Calculations on Ca6Cu3Ge5 (Cm) with r2SCAN meta-GGA yield a DOS at the Fermi level of 0.34 per eV per atom.